{"formula": "Sn2IrRhTa2", "sg": "Pmma, orthorhombic", "xc": "DFT (r2SCAN)", "magnetic moment [μB/atom]": 0.0}